First-principles data

crystal  symmetry  system  method  remark  result  lab value
CuScSeS  C2/m  -  r²SCAN  -  CBM effective mass 1.10 mₑ  -
CoPdNi6  P-6m2  -  PET-OMat-S (machine-learned potential)  -  ΔHf 0.0 eV/atom  -
β-ZnMoO4  -  substitutional Rh on the Mo site (RhMo), 1 in every 4 substituted  GGA-PBEsol  -  theoretical occupied-unoccupied gap 0.282 eV  -
AgSe6I2  P-1  -  r2SCAN+rVV10  -  Vzz at the Ag nucleus -1.23 ×10²¹ V/m²; ηQ(Ag) 0.61; Vzz at the I nucleus 31.8 ×10²¹ V/m²; ηQ(I) 0.28; absolute value of the nuclear quadrupole coupling constant of iodine 529 MHz; highest I NQR frequency 156 MHz  -
MgCN2  P63/mmc  +2.25% shear, axes [1-100] and [0001]  G0W0+BSE  -  Eb^exc of the direct-exciton ground state 1.236 eV; n(589 nm) with excitonic effects 1.820  -
Hf2Zr  I4/mmm  -  r²SCAN  -  Vzz at the Hf nucleus 1.91 ×10²¹ V/m²; ηQ(Hf) 0.00; absolute value of the nuclear quadrupole coupling constant of hafnium 155 MHz; highest Hf NQR frequency 33.3 MHz; Vzz at the Zr nucleus -1.90 ×10²¹ V/m²; ηQ(Zr) 0.00  -
CmCoH4  Cmcm  -  r²SCAN  -  ΔHf -0.5 eV/atom  -
YMn2Si2C  P4/mmm  -  r²SCAN  -  Vzz at the Si nucleus 1.29 ×10²¹ V/m²; ηQ(Si) 0.21; Vzz at the C nucleus 1.64 ×10²¹ V/m²; ηQ(C) 0.07  -
Ti2AlC/silicon(111) Schottky junction  -  -  r2SCAN with HSE06 band edges  this method failed its lab check  Schottky barrier Φn 0.09 eV; Schottky barrier Φp 1.03 eV  -
SrMg2Sb2(0001) (P-3m1)/tin dioxide (100) (P42/mnm) heterojunction  -  -  r2SCAN+rVV10 with HSE06 band edges  -  ΔEv (SrMg2Sb2 relative to SnO2) 3.26 eV; ΔEc (SrMg2Sb2 relative to SnO2) 1.70 eV  -
titanium nitride (001)/calcium fluoride (110) (fluorite structure)  -  -  r2SCAN+rVV10  -  interlayer distance at the interface 2.12 angstrom  -
tetragonal chalcocite (Cu2S)  -  temperature: 600, bands: hse06, carriers: holes, doping: 19  phonons at Γ and the response to a field (r2SCAN)  -  AMSET input static dielectric constant ε0 14.3; ħω_po 26 meV  -
Sr2TaN3  C2/c  -  r²SCAN  -  convex hull distance ΔE_hull 0.0 meV/atom; E_coh 5.68 eV/atom; volumetric mass density 6.20 g/cm^3; E_form (SOC) -1.356 eV/atom  -
CuAu-ordered CuAlS2  -  mobile electrons  HSE06 + SOC  -  (PF/τ)_max (300 K, abs(S) ≥ 100 μV/K) 2.1 ×10¹⁰ W/(m K² s); (PF/τ)_max (600 K, abs(S) ≥ 100 μV/K) 20 ×10¹⁰ W/(m K² s)  -
Ba3W2O9  R-3c  -  GW (G0W0@r2SCAN)  -  theoretical min. direct gap 5.69 eV; Z factor at the valence band edge 0.76; spectral weight of the quasiparticle peak at the CBM 0.81; theoretical Eg (with SOC) 5.59 eV; theoretical direct gap Eg,dir with spin-orbit coupling included 5.63 eV  -
CsPtH2  Cmcm  -  PET-MAD-S 1.6 (machine-learned potential)  -  cell volume per atom 23 Å³/atom  -
ZrNbN2  P63mc  neutral H at an interstitial site (H_{i}), 32-atom cell, chemical potentials of the pure elements  HSE06  doubtful: it includes the strain energy of another functional's geometry  formation energy E_f 1.0 eV  -
Sb2O5  Fdd2  +2% (001) biaxial strain, out-of-plane dimension fixed  GGA-PBEsol  doubtful  εs 10  Sb2O5 (phase not stated): static permittivity = 20 (anodic passive film on the metal)
LiLaBi2  P4/nmm  -  r2SCAN+rVV10  metallic, and in good metals electrons carry most of the heat  bulk-to-shear modulus ratio 1.74; compressional wave velocity 3.11 km/s; S-wave velocity VS 1.78 km/s; mean sound velocity vm 1.97 km/s; ΘD 193 K; amorphous limit of the lattice thermal conductivity 0.40 W/m-K  -
Cs2Mo15S19  R-3c  -  r²SCAN  -  average Bader volume per Cs atom 34.6 Å^3; average Bader volume per Mo atom 13.5 Å^3; average Bader volume per S atom 25.2 Å^3  -
LaY3O6  C2  -  r²SCAN  signs depend on the cell's orientation  electro-optic tensor element r22 -0.35 pm/V; electro-optic tensor element r61 0.34 pm/V; electro-optic tensor element r32 -0.27 pm/V; electro-optic tensor element r43 -0.20 pm/V; electro-optic tensor element r41 0.08 pm/V; electro-optic tensor element r52 0.04 pm/V  -
corundum-type Ga2O3  -  substitutional Sn on the Ga site (SnGa), Δμ at the growth limit of lowest defect ΔHf  r2SCAN with HSE06 band edges  further charges may be stable  midgap formation energy -0.40 eV  -
VMo2  I4/mmm  -  r²SCAN  -  Vzz at the V nucleus -0.04 ×10²¹ V/m²; ηQ(V) 0.00; absolute value of the nuclear quadrupole coupling constant of vanadium 0.056 MHz; highest V NQR frequency 0.012 MHz; Vzz at the Mo nucleus -0.17 ×10²¹ V/m²; ηQ(Mo) 0.00  -
monoclinic HfO2  P21/c  S on O's site next to interstitial F  PBE0  S_O–F_i(+5) can rearrange into a lower defect; the host may rearrange around S_O–F_i(+5); S_O–F_i(+5) may not be converged; S_O–F_i(+3) can rearrange into a lower defect; S_O–F_i can rearrange into a lower defect; the host may rearrange around S_O–F_i(+3)  (5+/3+) defect level above the top of the valence band 1.69 eV  -
Ba2Lu2O5  P4/mmm  (001)-plane biaxial strain: +3%  GGA-PBEsol  -  lowest zone-centre optic mode frequency (negative when imaginary) -33.57 cm^-1; average electronic part of the relative permittivity 4.441; orientationally averaged refractive index in the long-wavelength limit 2.107; birefringence (ne − no) 0.042  -
Ni2In2Al (11-20)  P-3m1  without spin polarization  GGA-PBEsol  -  γ_surf 1.4 J/m^2  -
ordered Hf2In0.5Al0.5  C2/m  -  r²SCAN  -  average Bader volume per Hf atom 19.8 Å^3; average Bader volume per In atom 24.6 Å^3; average Bader volume per Al atom 21.1 Å^3  -
NaTmZrSe4  P2/c  -  r2SCAN+rVV10  -  volumetric mass density 5.42 g/cm^3; decomposition energy ΔEd (compound minus competing phases) 26 meV/atom  -
K2CdNpO6  Fm-3m  -  r²SCAN  -  ΔHf -2.1 eV/atom  -
K2SnI4  Cmmm  Mössbauer hyperfine parameters of 119Sn  r2SCAN+rVV10  -  Sn Mössbauer shift δ (w.r.t. CaSnO3 or SnO2) 4.07 mm/s; Mössbauer quadrupole splitting of tin -0.11 mm/s; Vzz at the Sn nucleus 1.19 ×10²¹ V/m²; ηQ(Sn) 0.74  -
TaSi  I41/amd  -  WC  -  theoretical E_gap 0.0 eV  -
La2TiO5  Pnma  O 1s core level  HSE06  -  binding energy EB (E_VBM = 0) 526.20 eV  -